Calculated properties

r²SCAN+SOC predicts that p-type conduction in celestine (SrSO4) (Pnma, no. 62) has a highest power factor over relaxation time (300 K) of 12 ×10¹⁰ W/(m K² s), a highest power factor over relaxation time (600 K) of 17 ×10¹⁰ W/(m K² s) and a highest power factor over relaxation time (900 K) of 18 ×10¹⁰ W/(m K² s).
HSE06+SOC gives electrons in BaSn2S5 (Pccn) a highest power factor over relaxation time (300 K) of 3.8 ×10¹⁰ W/(m K² s), a highest power factor over relaxation time (600 K) of 7.8 ×10¹⁰ W/(m K² s) and a highest power factor over relaxation time (900 K) of 12 ×10¹⁰ W/(m K² s).
r²SCAN+SOC predicts that electrons in RbCdZrF7 (Cmcm) has a highest power factor over relaxation time (300 K) of 3.2 ×10¹⁰ W/(m K² s), a highest power factor over relaxation time (600 K) of 8.7 ×10¹⁰ W/(m K² s) and a highest power factor over relaxation time (900 K) of 13 ×10¹⁰ W/(m K² s).
r²SCAN+SOC gives electron carriers in Cs2PtC2 (cesium platinum carbide) (P-3m1, no. 164) (remark: The undoped crystal's own electrons and holes change the coefficient by 10 μV/K or more up to 10¹⁸ per cm³ at 900 K, and the second set's often at heavier doping and lower temperature too. Those values hang on the gap, and on giving electrons and holes the same relaxation time. r2SCAN usually makes a gap too narrow. HSE06 gives these bands a gap of 1.53 eV) a highest power factor over relaxation time (300 K) of 17 ×10¹⁰ W/(m K² s), a highest power factor over relaxation time (600 K) of 42 ×10¹⁰ W/(m K² s) and a highest power factor over relaxation time (900 K) of 65 ×10¹⁰ W/(m K² s).
HSE06+SOC gives p-type conduction in CaCuScSe3 (calcium copper scandium selenide) (P21/m, no. 11) a highest power factor over relaxation time (300 K) of 10 ×10¹⁰ W/(m K² s), a highest power factor over relaxation time (600 K) of 19 ×10¹⁰ W/(m K² s) and a highest power factor over relaxation time (900 K) of 25 ×10¹⁰ W/(m K² s).
HSE06+SOC predicts that electrons in LaAlTe2 (Pm) has a highest power factor over relaxation time (with a coefficient of at least 100 microvolt per K, 300 K) of 5.3 ×10¹⁰ W/(m K² s) and a highest power factor over relaxation time (with a coefficient of at least 100 microvolt per K, 600 K) of 34 ×10¹⁰ W/(m K² s).
HSE06+SOC predicts that p-type conduction in Pb2O3 (lead oxide) (R-3, no. 148) has a highest power factor over relaxation time (300 K) of 22 ×10¹⁰ W/(m K² s), a highest power factor over relaxation time (600 K) of 39 ×10¹⁰ W/(m K² s) and a highest power factor over relaxation time (900 K) of 47 ×10¹⁰ W/(m K² s).
r²SCAN+SOC predicts that p-type conduction in KErS2 (potassium erbium sulfide) (R-3m, no. 166) has a highest power factor over relaxation time (with a coefficient of at least 100 microvolt per K, 300 K) of 8.0 ×10¹⁰ W/(m K² s).
HSE06+SOC predicts that electron carriers in Na2SnO6H6 (R-3, no. 148) has a highest power factor over relaxation time (300 K) of 2.8 ×10¹⁰ W/(m K² s), a highest power factor over relaxation time (600 K) of 7.8 ×10¹⁰ W/(m K² s) and a highest power factor over relaxation time (900 K) of 14 ×10¹⁰ W/(m K² s).
r²SCAN+SOC predicts that electron carriers in ordered Hf0.5Zr0.5S3 (Pm, no. 6) has a highest power factor over relaxation time (300 K) of 7.7 ×10¹⁰ W/(m K² s), a highest power factor over relaxation time (600 K) of 18 ×10¹⁰ W/(m K² s) and a highest power factor over relaxation time (900 K) of 39 ×10¹⁰ W/(m K² s).
r²SCAN+SOC gives holes in Bi2MgPtO6 (P21/c) a highest power factor over relaxation time (300 K) of 12 ×10¹⁰ W/(m K² s), a highest power factor over relaxation time (600 K) of 21 ×10¹⁰ W/(m K² s) and a highest power factor over relaxation time (900 K) of 25 ×10¹⁰ W/(m K² s).
r²SCAN+SOC predicts that electron carriers in InS (indium sulfide) (P-6m2, no. 187) has a highest power factor over relaxation time (300 K) of 1.7 ×10¹⁰ W/(m K² s).